Computed values

strained cells' levels (r²SCAN, without spin-orbit coupling) gives kesterite Ag2ZnGeS4 (space group I-4) a CBM deformation potential E_def of 5.5 eV.